DFT results

La2SiO5 (C2/c)
functional: r2SCAN with HSE06 band edges
remark: only lower bounds
p-type limit of EF − EV: 1.16 eV
n-type doping limit below the CBM: 0.74 eV

Cu2O3 (copper(III) oxide) (Fdd2, no. 43)
functional: r2SCAN with HSE06 band edges
p-type limit of EF − EV: 1.01 eV
n-type doping limit below the CBM: -1.40 eV

VOF3 (P21/c)
functional: r2SCAN+rVV10 with HSE06 band edges
remark: only lower bounds
p-type limit of EF − EV: 2.70 eV

SiSe2 (I4/mcm)
functional: r2SCAN+rVV10 with HSE06 band edges
p-type limit of EF − EV: -1.07 eV

SbOF3 (P-1, no. 2)
functional: r2SCAN+rVV10 with HSE06 band edges
remark: only lower bounds
p-type limit of EF − EV: 2.15 eV
n-type doping limit below the CBM: 1.19 eV